Calculated properties

r2SCAN+U+rVV10 predicts that Cr2VO6 (space group Pna2_1) has a magnetic moment of 5.00 μB per formula unit. LDA gives MoReS4 (space group P-6m2) a magnetic moment of 0.00 μB per formula unit.